DFT results

- SnAg (No. 11): r2SCAN meta-GGA states at the Fermi level per eV per atom of its element (Ag 4d) 0.059, states at the Fermi level per eV per atom of its element (Sn 5s) 0.074, states at the Fermi level per eV per atom of its element (Sn 5p) 0.48
- Ag2Mg9La (No. 141): r2SCAN meta-GGA states at the Fermi level per eV per atom of its element (La 5d) 1.55, states at the Fermi level per eV per atom of its element (La 4f) 0.094, states at the Fermi level per eV per atom of its element (Ag 4d) 0.025